1. ZrNb2ReS8 in P3m1, trigonal, +0.8% biaxial strain in the (0001) plane: PBEsol+DMFT (remark: doubtful: the k-mesh, or the interpolation on it, may be too coarse) γ 22.55 mJ/(mol K²)
2. Zr5TiZn4 in P4/mmm, tetragonal: r²SCAN energy above the convex hull 12 meV per atom, cohesive energy Ec 4.15 eV atom⁻¹, electronic density of states at the Fermi level N(EF) 0.56 per eV per atom, bare Sommerfeld coefficient 13.3 mJ/(mol K²), crystal density 6.73 g/cm3
3. BaMgTe2 in Pnma: r2SCAN+rVV10, harmonic maximum phonon wavenumber at the r2SCAN level 290 cm-1, vibrational entropy S_vib at 298 K (r2SCAN) 180.8 J/(mol K), largest imaginary phonon frequency (r2SCAN, given as negative, 0 if none) 0 cm-1, r2SCAN rms vibrational amplitude of Te per Cartesian direction at 0 K 0.0424 Å, centroid of the Te-projected phonon DOS calculated with r2SCAN 88 cm-1, mean force constant of Te (r2SCAN) 69 N/m
4. TaNbO4 in Cmmm, orthorhombic: r²SCAN energy above the convex hull 96 meV per atom, cohesive energy Ec 7.08 eV atom⁻¹, electronic density of states at the Fermi level N(EF) 0.45 per eV per atom, bare Sommerfeld coefficient 6.30 mJ/(mol K²), crystal density 7.95 g/cm3, spin-orbit-corrected formation energy per atom -2.782 eV atom⁻¹
5. In3BiTe in P2_1/m, monoclinic: r2SCAN+rVV10 energy above the convex hull 81 meV per atom, cohesive energy Ec 2.71 eV atom⁻¹, electronic density of states at the Fermi level N(EF) 0.02 per eV per atom, bare Sommerfeld coefficient 0.30 mJ/(mol K²), crystal density 7.10 g/cm3, spin-orbit-corrected formation energy per atom -0.106 eV atom⁻¹
6. VMoSi4C6 in P3m1, trigonal: PBEsol+DMFT γ 11.58 mJ/(mol K²)
7. NaBaP in P-62m, hexagonal, element: Ba: r2SCAN+rVV10, harmonic edge wavenumber ratio ν_high/ν_low for the first gap in the r2SCAN lattice vibration spectrum (1 in the absence of a gap) 1.13, DFT-r2SCAN zero point energy 26.2 meV per atom, vibrational entropy S_vib at 298 K (r2SCAN) 112.8 J/(mol K), centroid of the Ba-projected phonon DOS calculated with r2SCAN 82 cm-1, mean force constant of Ba (r2SCAN) 63 N/m, r2SCAN rms vibrational amplitude of Ba per Cartesian direction at 0 K 0.0414 Å
8. Zr6AlSn in P-6m2: r²SCAN energy above the convex hull 34 meV per atom, cohesive energy Ec 5.46 eV atom⁻¹, electronic density of states at the Fermi level N(EF) 0.59 per eV per atom, bare Sommerfeld coefficient 11.20 mJ/(mol K²), crystal density 6.62 g/cm3, spin-orbit-corrected formation energy per atom -0.340 eV atom⁻¹
9. Y4Ir7Ge6 in Im-3m: r²SCAN energy above the convex hull 0.0 meV per atom, cohesive energy Ec 6.21 eV atom⁻¹, electronic density of states at the Fermi level N(EF) 0.30 per eV per atom, bare Sommerfeld coefficient 12.2 mJ/(mol K²), crystal density 12.15 g/cm3, spin-orbit-corrected formation energy per atom -0.924 eV atom⁻¹
10. CaAl2O4 in P21/m: r²SCAN CV at 50 K 4.9 J/(mol K), CV at 100 K 28.0 J/(mol K), CV at 200 K 84.0 J/(mol K), CV at 298 K 119.7 J/(mol K), CV at 600 K 157.5 J/(mol K), CV at 1000 K 168.0 J/(mol K) [experiment: CaAl2O4 (P21/c): heat capacity = 120.6 J/(mol K) (298 K)]
11. ZrTi5Rh6 in Cmmm, orthorhombic: r²SCAN energy above the convex hull 31 meV per atom, cohesive energy Ec 5.95 eV atom⁻¹, electronic density of states at the Fermi level N(EF) 0.78 per eV per atom, bare Sommerfeld coefficient 22.0 mJ/(mol K²), crystal density 8.57 g/cm3
12. MgTi2Ir5B2 in P4/mbm, tetragonal: r²SCAN energy above the convex hull 76 meV per atom, cohesive energy Ec 6.63 eV atom⁻¹, electronic density of states at the Fermi level N(EF) 0.17 per eV per atom, bare Sommerfeld coefficient 3.9 mJ/(mol K²), crystal density 14.14 g/cm3, spin-orbit-corrected formation energy per atom -0.706 eV atom⁻¹
13. ZrPt2Al4 in Pnma: r²SCAN energy above the convex hull 32 meV per atom, cohesive energy Ec 5.47 eV atom⁻¹, electronic density of states at the Fermi level N(EF) 0.40 per eV per atom, bare Sommerfeld coefficient 6.65 mJ/(mol K²), crystal density 8.46 g/cm3, spin-orbit-corrected formation energy per atom -0.982 eV atom⁻¹
14. BaPdGe3 in I4mm, tetragonal: ab initio molecular dynamics (r2SCAN, at a learned potential's melting point) ΔH_fus (AIMD) 108.0 kJ/mol, relative volume change upon fusion 14.3 %, AIMD crystal volume at the calculated melting temperature 23.14 Å³ per atom, melt density from ab initio molecular dynamics at the calculated melting temperature 5.80 g/cm3, mean self-diffusion coefficient D of the liquid at the calculated melting temperature from ab initio molecular dynamics 1.4 10⁻⁵ cm²/s, electronic DOS at EF of the melt from ab initio molecular dynamics at the calculated melting temperature 0.42 per eV and atom
15. InAl4N5 in I-4, tetragonal: r2SCAN+rVV10, quasi-harmonic to first order, at constant pressure, with the electrons' part, if any heat capacity at constant pressure at 300 K (r2SCAN) 160 J/(mol K)
16. Zr2CoGa3 in Cm, monoclinic: r²SCAN energy above the convex hull 50 meV per atom, cohesive energy Ec 4.65 eV atom⁻¹, electronic density of states at the Fermi level N(EF) 0.48 per eV per atom, bare Sommerfeld coefficient 6.78 mJ/(mol K²), crystal density 7.49 g/cm3
17. VRu4Si3 in P4/mmm, tetragonal: PBEsol+DMFT γ 21.976 mJ/(mol K²)
18. MgZnIn in F-43m, cubic: r²SCAN energy above the convex hull 29 meV per atom, cohesive energy Ec 1.97 eV atom⁻¹, electronic density of states at the Fermi level N(EF) 0.31 per eV per atom, bare Sommerfeld coefficient 2.19 mJ/(mol K²), crystal density 5.25 g/cm3
19. LaYCo4B4 in P4/mmm, tetragonal, double counting: fixed, bands: r2scan, kelvin: 600: r2SCAN+DMFT at 600 K with a fixed double counting minimum of the magnetic-ion character at the VBM and at the CBM (DMFT, 0 if gapless or if the gap is set by a wide band) 0.00 %, electronic heat capacity coefficient by DMFT 10 mJ/(mol K²)
20. La12Rh6Sn in Im-3, cubic: r²SCAN energy above the convex hull 23 meV per atom, cohesive energy Ec 5.04 eV atom⁻¹, electronic density of states at the Fermi level N(EF) 0.66 per eV per atom, bare Sommerfeld coefficient 29.6 mJ/(mol K²), crystal density 7.15 g/cm3, spin-orbit-corrected formation energy per atom -0.666 eV atom⁻¹
21. amorphous Ta31Ti27Zr27Y15 oxide: r2SCAN+rVV10 (remark: a learned potential made the glass) phonon entropy Sph (T = 300 K) 2.30 k_B per atom, zero-point energy per atom 70.5 meV per atom
22. Mo3PtN in Pm-3m: r²SCAN energy above the convex hull 65 meV per atom, cohesive energy Ec 5.76 eV atom⁻¹, electronic density of states at the Fermi level N(EF) 0.73 per eV per atom, bare Sommerfeld coefficient 8.55 mJ/(mol K²), crystal density 12.16 g/cm3, spin-orbit-corrected formation energy per atom -0.290 eV atom⁻¹
23. VRu2TiN4 in P3m1: PBEsol+DMFT γ 9.360 mJ/(mol K²)
24. MnPd3Pt12 in P4/mmm, tetragonal: r²SCAN energy above the convex hull 0.0 meV per atom, cohesive energy Ec 5.39 eV atom⁻¹, electronic density of states at the Fermi level N(EF) 1.36 per eV per atom, bare Sommerfeld coefficient 51.2 mJ/(mol K²), crystal density 18.64 g/cm3, spin-orbit-corrected formation energy per atom -0.152 eV atom⁻¹